Simulation summary

When triclinic Ag2Mn3O14P4 in P-1 is calculated with r2SCAN+U, the density is 4.42 g/cc and the ΔE vs. competing phases is -4 meV/atom.

We ran r2SCAN with HSE06 band edges on the point defect Mg_La in rhombohedral lanthanum oxyfluoride (remark: further charges may be stable) and found that its trap level E_t − E_v (0/-) is 1.25 eV and its trap depth E_c − E_t (0/-) is 4.60 eV.

We ran r2SCAN+U shifted to the HSE06 gap on orthorhombic nickel difluoride (NiF2) in Pbcn and found that its E_onset (direct absorption, α = 1/μm) is 6.23 eV, its calculated energy difference ΔE (absorption onset minus band gap) is 0.16 eV, its E_onset (direct absorption, α = 10/μm) is 6.54 eV, its α_direct at λ = 589 nm is 0.00 per μm and its ideal PCE at 0.5 μm absorber thickness (direct transitions only) is 0.0 %.

When cubic GeNi16O32Ti7 in P-43m is calculated with DFT-HSE06 (remark: the magnetic order is undecided), the maximum local magnetic moment is 1.71 Bohr magnetons and the volume magnetization μ_0M is 0.00 T.